Simulation summary

[r2SCAN] La10Ge3Bi3 in #189: net spin moment (with spin-orbit coupling) = 4.73 μB per formula unit
[HSE06] Ta2Te3S in #2: theoretical band gap = 0.00 eV